{"compound": "HfSnTaSe6", "space_group": "R3", "method": "LDA", "remark": "doubtful: it includes the strain energy of another functional's geometry", "mixing enthalpy with respect to R-3 Hf2TaSe6 and R-3 Sn2TaSe6 [meV/atom]": 16.51}